Computed values

When the neutral aluminum vacancy in ScAlGe (space group P4/nmm) (24-atom cell, chemical potentials of the pure elements) is calculated with DFT (LDA) (remark: doubtful: it includes the strain energy of another functional's geometry), the formation energy is 0.78 eV.